DFT results

trigonal thallium erbium molybdenum oxide TlErMo₂O₈ (P3̄m1); DFT-r2SCAN; VB1–VB2 splitting 0.19 eV
ZrₓTi₁₋ₓO₂ (x = 0.875) (P2₁/c), random-alloy phase; DFT-HSE06; theoretical energy gap including spin-orbit interaction 4.45 eV
orthorhombic Ag₂GeTe₃ (Cmc2₁); r2SCAN+rVV10; bulk modulus B0 46 GPa
tetragonal Pd₂CuSn intermetallic (I4/mmm), biaxial ε∥ = -1.5%, (010) plane; DFT-PBEsol; V/N 14.9 A^3/atom
NbMn6AlC2 (Fm-3m); DFT-r2SCAN; bulk modulus B0 145 GPa
Al0.0625Ga0.9375As0.5P0.5/In0.625Ga0.375As0.1875P0.8125 on GaAs(001); HSE06 + spin-orbit coupling; conduction-band edge of In₀.₆₂₅Ga₀.₃₇₅As₀.₁₈₇₅P₀.₈₁₂₅ above that of Al₀.₀₆₂₅Ga₀.₉₃₇₅As₀.₅P₀.₅ -0.323 eV; valence-band edge of Al₀.₀₆₂₅Ga₀.₉₃₇₅As₀.₅P₀.₅ above that of In₀.₆₂₅Ga₀.₃₇₅As₀.₁₈₇₅P₀.₈₁₂₅ 0.078 eV; theoretical band gap of Al₀.₀₆₂₅Ga₀.₉₃₇₅As₀.₅P₀.₅ 1.750 eV; theoretical band gap of In₀.₆₂₅Ga₀.₃₇₅As₀.₁₈₇₅P₀.₈₁₂₅ 1.505 eV
tetragonal ZrCuGeAs (P4/nmm), Ni dopant on a Cu site (Ni_{Cu}), substitution level 1/8; DFT-HSE06; electronic density of states near the Fermi level (within about 0.4 eV) 0.159 states/eV per atom
CH2N4O (P41212); r2SCAN+rVV10; rate of change of the band gap with pressure -116 meV/GPa; theoretical bandgap volume deformation potential αV 1.65 eV; theoretical derivative of the smallest direct gap with respect to ln V 1.63 eV; bulk modulus −V(∂P/∂V) 14.2 GPa